With r²SCAN+U, we obtain for CdMoO₂(PO₄) (P2₁/c) a V/N of 13 Å^3/atom.